crystal	symmetry	case	functional	longest distance from Br to its first shell of neighbours [Å]
RbC2N2Br	No. 12	-0.75% (001) biaxial strain	PBEsol	2.097